First-principles data

With r2SCAN, we obtain for ordered GaAs₀.₂₅P₀.₇₅ (P4̄3m) a volume of the unit cell of 166.8 Å³, a number of atoms in the cell of 8 and a volume per atom of 20.85 Å³.
Calculations on CuBaSF (P4/nmm) with r2SCAN+rVV10 yield a unit cell volume of 149.3 Å³, a number of atoms in the cell of 8 and a volume per atom of 18.66 Å³.
Calculations on NaPdZn (Pnma) with r2SCAN yield a unit-cell volume of 223.2 Å³, a number of formula units Z of 4 and a volume per atom of 18.60 Å³.
Calculations on Zn₄HgS₂Se₃ (R3m) with r2SCAN yield a volume of the unit cell (hexagonal axes) of 680.9 Å³ and a number of formula units Z of 3.
Calculations on intermetallic NdCo₂Cd (Pmma) with MACE-MPA-0 (machine-learned potential) yield a unit cell volume (Z = 2) of 152.0 Å³.
Calculations on PbSnAs₂ (lead tin arsenide) (R3m) with PBE+D3(BJ) yield a unit-cell volume (hexagonal axes) of 403.0 Å³ and a number of atoms in the cell of 12.
Calculations on RbMoO₅PCl (P4/nmm) with r2SCAN+U yield a unit cell volume of 317.5 Å³, a number of formula units Z of 2 and a volume per atom of 17.64 Å³.
Calculations on Ti₆Ge₂Si (P6̄2m) with optPBE-vdW yield a unit-cell volume (Z = 1) of 146.9 Å³.